Calculated properties

With LAK, we obtain for Ga at the Si position (GaSi) (next to 4 Ge) in trigonal Ge3Si2C (P3m1) (1 in 8) an average DOS within approximately ±0.4 eV of the Fermi level of 0.114 states/eV per atom.